compound & symmetry & theory & remark & result \\
\hline
spinel MgIn2O4 & Fd-3m & LDA & - & volume of the conventional unit cell 694.9 Å³; number of formula units Z 8 \\
intermetallic Ba$_{2}$In$_{3}$Sn & Cm & PET-OMAD-S (machine-learned potential) & doubtful: it relaxed to a cell whose proportions differ from the given one's by over 8% & volume of the conventional unit cell (Z = 2) 378.3 Å³ \\
sodium magnesium arsenide Na$_{2}$MgAs$_{2}$ & P4/mbm & r²SCAN+rVV10 & - & volume of the conventional unit cell (Z = 2) 221.6 Å³; volume per atom 22.16 Å³ \\
silver indium telluride AgInTe$_{2}$ & R-3m & PBEsol & - & volume of the conventional unit cell (hexagonal axes) 312.4 Å³; number of atoms in the cell 12; volume per atom 26.03 Å³ \\
intermetallic ErMgGa$_{3}$ & Imma & r2SCAN & - & volume of the conventional unit cell 376.8 Å³; number of formula units Z 4 \\
Ge1 Pt1 Ru1 Si1 & Pm & PBEsol & - & volume of the conventional unit cell (8 atoms) 117.1 Å³ \\
Ca3 P1 Sb1 & Pmm2 & PBEsol & - & volume of the conventional unit cell 168.4 Å³; number of atoms in the cell 5 \\
intermetallic Au$_{2}$CdHfSn$_{2}$ & R3m & PBE & - & volume of the conventional unit cell (hexagonal axes, 18 atoms) 425.0 Å³ \\
Ag2 Hg1 Se4 Si1 & I-42m & CAM-B3LYP & - & volume of the conventional unit cell (Z = 2) 421.3 Å³ \\
Eu2 N1 O3 P1 & C2/m & r²SCAN+rVV10 & - & volume of the conventional unit cell (28 atoms) 371.3 Å³ \\
barium strontium chromium oxide BaSrCrO$_{4}$ & P2$_{1}$/m & SevenNet-0 (machine-learned potential) & - & volume of the conventional unit cell 246.9 Å³; number of atoms in the cell 14 \\
SrCu4TiO(PO4)4 & P4212 & r²SCAN+U & - & volume of the conventional unit cell (54 atoms) 637.2 Å³; volume per atom 11.80 Å³ \\
scandium indium sulfide Sc$_{7}$In$_{3}$S$_{12}$ & P-1 & r²SCAN+rVV10 & - & volume of the conventional unit cell (Z = 1) 483.1 Å³ \\
gallium nitride GaN & P6$_{3}$/mmc & LDA & - & volume of the conventional unit cell 58.87 Å³; number of atoms in the cell 4 \\
AcH2 & Fm-3m & r2SCAN & - & volume of the conventional unit cell (12 atoms) 207.1 Å³ \\
intermetallic NaCaPd$_{6}$ & P4/mmm & r2SCAN & - & volume of the conventional unit cell 131.0 Å³; number of formula units Z 1 \\